Simulation summary

Crystal; Symmetry; Method; Result
chalcopyrite CuAlS₂; -; PET-OMat-S+D3(BJ) (machine-learned potential); "unit cell volume 288.6 Å³; number of formula units Z 4"
NaScOsH6; F-43m; HSE; "unit cell volume 308.3 Å³; number of atoms in the cell 36"
orthorhombic Mg(OH)Br; Pnma, orthorhombic; r2SCAN+rVV10; "unit-cell volume 235.2 Å³; number of atoms in the cell 16; volume per atom 14.70 Å³"
Sn7Si; I-42m; GGA-PBE; unit-cell volume (16 atoms) 428.0 Å³
triclinic Y₂NiSiO₆; P1̄, triclinic; r2SCAN+U; "unit cell volume 260.8 Å³; number of formula units Z 2"
Ba2Cu3O4Cl2; I4/mmm; r2SCAN0; "cell volume 421.7 Å³; number of atoms in the cell 22"
TlAg5CdSe4; Cm; r2SCAN+rVV10; "unit cell volume 506.0 Å³; number of formula units Z 2; volume per atom 23.00 Å³"
Ca4SO3; Pm-3m; PET-OMAD-S (machine-learned potential); "unit-cell volume (Z = 1) 129.1 Å³; volume per atom 16.13 Å³"
cubic K; Im3̄m, cubic; PBE+D3(BJ); unit cell volume (2 atoms) 137.9 Å³
BaTaO3; Pm-3m; r²SCAN; "volume of the conventional unit cell 68.72 Å³; number of atoms in the cell 5"
Bi2Sb2C3H6Te5Cl2; P1; rev-vdW-DF2; unit cell volume (Z = 2) 896.0 Å³
monoclinic CaTiSnO₅; C2/c, monoclinic; r2SCAN+D3(BJ)-ATM; "conventional cell volume 420.1 Å³; number of atoms in the cell 32; volume per atom 13.13 Å³"
InGeSbS; P3m1; LDA; "unit cell volume 104.2 Å³; number of atoms in the cell 4"
BAl3SbAs3; P3m1; HISS+SOC; unit cell volume (Z = 1) 174.7 Å³
hexagonal YMgAl; P6̄2m, hexagonal; r²SCAN; "conventional cell volume 210.3 Å³; number of atoms in the cell 9"
tetragonal FrLiPo; P4/nmm, tetragonal; GGA-PBEsol; cell volume V (Z = 2) 224.6 Å³